DFT results

monoclinic LiBeInBr4 (space group P2_1/m) by r2SCAN+rVV10 → dNN(Be–Br) 2.17 Å, dNN(Li–Br) 2.54 Å, dNN(In–Br) 3.27 Å